Computed values

PET-MAD-S 1.6 (machine-learned potential) run on Cu₆NbTi₂ (P6/mmm, no. 191) finished: G_VRH = 43.10 GPa, Hill-averaged Young's modulus = 116.6 GPa, elastic constant C11 = 240.1 GPa, elastic constant C12 = 95.21 GPa, elastic constant C13 = 70.61 GPa, elastic constant C33 = 235.1 GPa
r²SCAN run on Pt₃TcPu₂Si₄ (P4̄m2, no. 115) finished: formation energy per atom = -0.99 eV atom⁻¹